CaMn2Cl6 in C2/m; r2SCAN+U+rVV10; electron effective mass along b: 0.80 mₑ; effective electron mass at 22° to the [101] direction: 4.6 mₑ; effective electron mass at 33° to the [101̄] direction: 12 mₑ